Compound & Space group & System & Theory & Remark & Result & measured \\
\hline
Zn₂TeSe & No. 122 & H interstitial (Hᵢ) & DD-RSH-CAM & - & (+/−) charge transition level above the VBM 1.48 eV; (+/−) charge transition level below the CBM 1.32 eV & - \\
HfZrS₆ & No. 6 & absolute temperature 300 K & r2SCAN+rVV10 & - & grain-interior phonon thermal conductivity parallel to a at 100 nm grain size 6.1 W/(m K); b-axis lattice thermal conductivity of a single 100 nm grain 12 W/(m K); lattice thermal conductivity along the c axis within a single 100 nm grain 0.73 W/(m K) & - \\
Heusler Ru₂MnSi & - & - & optB88-vdW & - & cell parameter a 5.915 Å & a = 5.887 Å (L21, 298 K) \\
HfZr₈ & No. 191 & - & DFT (r2SCAN) & - & Drude plasma frequency 3.78 eV; Fermi-surface rms average of vF 4.03 ×10⁵ m/s; product of electrical resistivity ρ and carrier mean free path λ 14.8 ×10⁻¹⁶ Ω m²; minimum unscreened plasma frequency 3.72 eV; ωp,max 3.90 eV; ρλ product along the best axis 14.8 ×10⁻¹⁶ Ω m² & - \\
Tl3HgNp3S8 & P-1 & - & r2SCAN+rVV10 & - & total spin moment M_spin with spin–orbit coupling (SOC) 9.60 μB per formula unit & - \\
BaSrNi₂Zn₂Ge₄ & No. 21 & - & PBEsol+DMFT & - & highest long-lived on-site d-electron moment in the paramagnetic (PM) phase 0.084 μB; largest instantaneous d-shell magnetic moment 0.969 μB; quasiparticle mass renormalization 1.207 & - \\
Mg2ZnIn & Pmmm & - & DFT (r2SCAN) & - & spectral reflectance R(λ) at 450 nm 83 %; spectral reflectance R(λ) at 550 nm 81 %; spectral reflectance R(λ) at 633 nm 72 %; spectral reflectance R(λ) at 650 nm 71 % & - \\
CaSc₃Pt₄ & No. 123 & - & DFT (r2SCAN) & - & interband ε2 at 0.5 eV 33; interband ε2 at 0.75 eV 11; interband ε2 at 1 eV 17; interband ε2 at 1.25 eV 15; interband ε2 at 1.5 eV 9.3; interband ε2 at 2 eV 8.2 & - \\
BaLaAuTe₂S & No. 63 & - & r2SCAN and r2SCAN+rVV10 & has imaginary modes & high-frequency dielectric constant ε∞ 8.21; real part of the refractive index 2.86; birefringence Δn 0.066; below-gap reflectance 0.233; electronic polarizability αe 30.7 Å³ per formula unit; highest infrared-active longitudinal optical mode frequency 235 cm⁻¹ & - \\
Ta₀.₅V₁.₅GaC & No. 194 & configurationally random alloy & DFT (r2SCAN) & - & mean Ta–C NN distance 2.13 Å; mean V–C NN distance 2.03 Å & - \\
PbCd2F8 & I-42m & - & DFT (r2SCAN) & - & in-plane (ab) electron effective mass 0.41 m_e; c-axis electron effective mass 0.46 m_e & - \\
hcp iron & No. 194 & As at a substitutional site (AsFe), 1-in-36 replacement & DFT (PBEsol) & doubtful: it relaxed to a cell whose proportions differ from the given one's by over 8% & DOS near EF (about ±0.4 eV) 1.213 states/eV per atom; DOS spin polarization near EF 0.84 %; net magnetic moment of the simulation cell (spin only) 4.212 μB; maximum local spin moment 1.019 μB & - \\
Y3PtIn3Sn2 & P-62m & - & DFT (r2SCAN) & - & Y 4d contribution to N(EF) in states per eV per Y atom 0.72; Pt 5d contribution to N(EF) in states per eV per Pt atom 0.46; In 5s contribution to N(EF) in states per eV per In atom 0.11; In 5p contribution to N(EF) in states per eV per In atom 0.26; Sn 5s contribution to N(EF) in states per eV per Sn atom 0.056; Sn 5p contribution to N(EF) in states per eV per Sn atom 0.19 & - \\
Ti2WMoCo8 & P3m1 & - & DFT (PBEsol) & - & shear sound speed (polycrystalline) 3.356 km/s; Debye temperature from elastic constants 491.3 K & - \\
ScIrZn2 & Pmmn & - & DFT (r2SCAN) & - & principal component of the electric field gradient at the scandium site 3.25 ×10²¹ V/m²; EFG asymmetry parameter η at the Sc site 0.33; magnitude of CQ(Sc) 17.3 MHz; highest pure quadrupole resonance frequency of scandium 3.66 MHz; principal component of the electric field gradient at the zinc site -3.00 ×10²¹ V/m²; EFG asymmetry parameter η at the Zn site 0.69 & - \\
Hg2OCl & C2/c & holes & r2SCAN + spin-orbit coupling & - & thermopower at 600 K for a doping level of 1e+18 cm⁻³ 714 μV/K; thermopower at 600 K for a doping level of 1e+19 cm⁻³ 516 μV/K; thermopower at 600 K for a doping level of 1e+20 cm⁻³ 319 μV/K; thermopower at 600 K for a doping level of 1e+21 cm⁻³ 134 μV/K & - \\
LuSeF & Cmcm & - & DFT (PBEsol) & - & average ε∞ 5.426; polarization-averaged long-wavelength refractive index 2.329 & - \\
Sb(0001) on MgF2(101) (rutile structure) & - & - & r2SCAN+rVV10 & this method failed a lab check: a work of adhesion's change between two substrates & interfacial cleavage energy 0.20 J/m^2; work of adhesion Wad (at most 2γ_metal) 0.20 J/m^2; θc 110 degrees & - \\
Rb₂AgIrCl₆ & No. 87 & - & DFT (PBEsol) & - & effective mass of electrons 0.54 m_e & - \\
TiSb₃(PO₄)₆ & No. 146 & - & r2SCAN+U & - & effective mass of electrons 4.00 m_e & - \\
Hf₂Pt₄Zn₃ & No. 12 & - & DFT (r2SCAN) & - & enthalpy of formation -0.8 eV atom⁻¹ & - \\
Hg0.625Cd0.375Te/Cd0.125Mg0.875Te on CdTe(001) & - & - & HSE06 + spin-orbit coupling & - & electron barrier from Hg₀.₆₂₅Cd₀.₃₇₅Te into Cd₀.₁₂₅Mg₀.₈₇₅Te 1.570 eV; hole barrier from Hg₀.₆₂₅Cd₀.₃₇₅Te into Cd₀.₁₂₅Mg₀.₈₇₅Te 0.860 eV; calculated bandgap of Hg₀.₆₂₅Cd₀.₃₇₅Te 0.210 eV; calculated bandgap of Cd₀.₁₂₅Mg₀.₈₇₅Te 2.640 eV & - \\
green phase BaDy₂CuO₅ & - & lattice parameters and atomic positions from r2SCAN+D3 & PBEsol+U & on the structure from r²SCAN+D3 & high-frequency dielectric constant ε∞ 5.23 & - \\
Al₇P₂As₃Sb₂ & No. 160 & +3% equibiaxial strain in (101̄0) & DFT (PBEsol) & - & lowest zone-center optical phonon frequency (negative if imaginary) 34.83 cm⁻¹ & - \\